DFT results

r2SCAN gives AuBiS2 (R-3m) (+0.75% biaxial strain in the (0001) plane) a lowest optical phonon frequency at Γ (imaginary shown as negative) of 39.33 cm-1, a ⟨ε∞⟩ of 8.664 and a long-wavelength index of refraction (isotropic average) of 2.943. r2SCAN+rVV10 predicts that TlFeUSe3 (Cmcm) has a heat of formation of -0.94 eV atom⁻¹. r2SCAN and HSE06 predicts that Gd2Si4CN6 (P21/c) has a largest ωLO among the polar modes of 1035 cm-1. r2SCAN predicts that Fe at infinite dilution in orthorhombic nickel monogermanide (Pnma) (remark: it replaces Ni; with a chemical potential of -0.53 eV for the replaced atom) has an E_sol relative to the pure solute element of 0.23 eV. r2SCAN with HSE06 band edges predicts that Mg_{Ca} in CaH2P2O7 (calcium dihydrogen pyrophosphate) (C2/c) has a no-phonon line energy for electron trapping by the defect in charge state +1 of 6.09 eV, an E_rel (e⁻ capture at q = +1) of 1.77 eV, a mean energy of the phonons coupled to electron capture by a center of charge +1 of 97 meV, a lower bound on the Huang–Rhys factor S for electron capture in charge state +1 of 18.2, a classical electron capture barrier ΔEb (initial charge +1) of 2.64 eV and an emission peak energy for radiative electron capture in charge state +1 of 4.32 eV. HSE06 gives Gd3BiO7 (P-1) an ε∞ of 4.32, a real part of the refractive index of 2.08, a birefringence Δn of 0.052, a reflectance in the transparent region below the gap of 0.123 and an optical polarizability of 19.8 Å³ per formula unit. r2SCAN gives Sr3USc2P6 (C2/m) an electron effective mass me* along the b direction of 6.1 m_0, an electron mass 15° off the [10−1] direction of 8.5 m_0 and an electron mass 12° off the [101] direction of 9.2 m_0. PET-MAD-S 1.6+D3(BJ) (machine-learned potential) predicts that MgZrTeO6 (P312) has a lowest optical phonon frequency at Γ (imaginary shown as negative) of 55.15 cm-1. PBEsol+DMFT gives Lu substituting for Nb in NbIr (P4/mmm) (25% Lu) a largest paramagnetic-state d-shell local moment at long times of 0.147 μ_B and a maximum instantaneous local moment of a d shell of 1.734 μ_B. r2SCAN predicts that Ba3Mg2Au4Zn2 (P-3m1) has a shear modulus G of 8.6 GPa, a Young's modulus of 24.1 GPa, a transverse contraction ratio of 0.41, a calculated density of 7.43 g/cm³, a bulk modulus of 41.7 GPa and an elastic anisotropy index Aᵁ of 1.3. r2SCAN predicts that InIrO4 (P21/c) has a maximum local magnetic moment of 0.58 μ_B, a magnetization of 0.00 T, an abs(P(EF)) of 0.00 % and an E(lowest non-FM order) − E(FM) of -66 meV per magnetic atom. r2SCAN gives the (100) facet of ZrMoSi (Pnma) (Si-terminated, with Mo beneath) a mean in-plane tensile surface stress of 2.2 N/m. r2SCAN predicts that Sc3Pd2Ag (P4/mmm) has an ε2^inter(0.5 eV) of 35, an ε2^inter(0.75 eV) of 21, an ε2^inter(1 eV) of 18, an ε2^inter(1.25 eV) of 9.0, an ε2^inter(1.5 eV) of 6.0 and an ε2^inter(2 eV) of 5.3. r2SCAN predicts that Sc6GeTe3Se2 (C2/m) has a Ge-site Vzz of 0.58 ×10²¹ V/m², an asymmetry parameter of the electric field gradient at Ge of 0.05, an abs(CQ) for Ge of 2.74 MHz, a highest ν_NQR(Ge) of 0.457 MHz, a Se-site Vzz of -1.48 ×10²¹ V/m² and an asymmetry parameter of the electric field gradient at Se of 0.09. r2SCAN predicts that the 193Ir Mössbauer spectrum of SrLaIrO6 (P-31c) has an Ir IS vs. Ir metal of 1.51 mm/s. r2SCAN gives full-Heusler Co2FeSi (remark: metallic, and in good metals electrons carry most of the heat) a κe at 300 K (Wiedemann–Franz, PBEsol) of 100 W m-1 K-1, a ratio of bulk modulus to shear modulus of 1.83, a speed of longitudinal sound waves of 7.18 km/s, a shear wave velocity of 4.03 km/s, a mean sound velocity vm of 4.49 km/s, a Debye temperature of 601 K and a minimum lattice thermal conductivity κ_min of 1.7 W m-1 K-1.